formula & space group & case & functional & result \\
\hline
Pr$_{2}$Zr$_{2}$O$_{5}$Se$_{2}$ & I4/mmm, No. 139 & - & DFT (r2SCAN) & electron effective mass 0.77 m_e \\
RbAlS2 & Ama2 & - & hybrid DFT (HSE06) & volume 32.4 Å³/atom \\
PdIn$_{2}$Sn$_{2}$ & I4$_{1}$/amd, No. 141 & - & DFT (r2SCAN) & density 7.74 g/cm³ \\
ScNbGe & I4/mmm, No. 139 & - & DFT (r2SCAN) & mean spins with what they induce (Sc) 0.42 μB \\
Ta3Mo & Immm & - & DFT (r2SCAN) & resistivity times mean free path along worst axis 10.9 ×10⁻¹⁶ Ω m² \\
Sc$_{3}$MgN & Pm$\bar{3}$m, No. 221 & - & DFT (r2SCAN) & absorption of a small sphere in water (400 to 700 nm) 16 μm²/μm³; absorption of a small sphere in water (700 to 1350 nm) 5.7 μm²/μm³ \\
Zn$_{0.875}$Mg$_{0.125}$GeAs$_{2}$ & I$\bar{4}$2d, No. 122 & random substitutional alloy & hybrid DFT (HSE06) & calculated band gap 1.05 eV \\
Ag$_{4}$ZnPd$_{3}$O$_{8}$ & C2/m, No. 12 & - & DFT (r2SCAN) & elastic constant (C11) 169 GPa; elastic constant (C12) 92.7 GPa; elastic constant (C13) 112 GPa; elastic constant (C23) 120 GPa; elastic constant (C33) 335 GPa \\
K$_{3}$SbO$_{4}$ & P$\bar{1}$, No. 2 & (01$\bar{1}$) slab & r²SCAN+rVV10 & surface ionization energy 3.93 eV \\
Cu$_{2}$MgSiSeS$_{3}$ & Cm, No. 8 & Si-site P (P$_\text{Si}$), growth conditions most conducive to defect formation & r²SCAN with HSE06 band edges & formation energy with Fermi level at valence band top (charge +1) 0.62 eV; formation energy with Fermi level at valence band top (charge 0) 2.19 eV; formation energy with Fermi level at valence band top (charge -1) 3.88 eV; formation energy with Fermi level at valence band top (charge -2) 6.30 eV; formation energy with Fermi level at valence band top (charge -3) 8.95 eV \\
Sc2MgRh4Al & P4/mmm & - & DFT (r2SCAN) & formation energy -1.01 eV/atom \\
Cr$_{2}$(PO$_{4}$)$_{3}$ & R$\bar{3}$c, No. 167 & - & r²SCAN+U & magnetic moment 0.18 μB/atom \\
Na$_{3}$Cm$_{2}$(BO$_{3}$)$_{3}$ & Amm2, No. 38 & - & r²SCAN shifted to the HSE06 gap & onset of direct absorption at 1 per μm 5.46 eV; calculated onset above band gap 0.64 eV; onset of direct absorption at 10 per μm 6.39 eV; direct absorption at 589 nm 0.00 per μm; efficiency of an ideal solar cell 0.5 μm thick by direct absorption 0.0 % \\
C6H6N4O3Pb & P21/c & - & r²SCAN + spin-orbit coupling & valence spin splitting 0.00 meV; valence spin splitting coefficient α 0.00 eV Å; conduction spin splitting 0.00 meV; conduction spin splitting coefficient α 0.00 eV Å \\
BiMnO(AsO$_{4}$) & P$\bar{1}$, No. 2 & (100) slab, BiO termination above O & r²SCAN+U & filled surface states above valence top 0.20 eV; tensile surface stress averaged over directions 0.2 N/m \\
Zn2Ge3O8 & P4332 & - & DFT (r2SCAN) & mean Bader charge (Zn) 1.37 e; mean Bader charge (Ge) 2.54 e; mean Bader charge (O) -1.29 e \\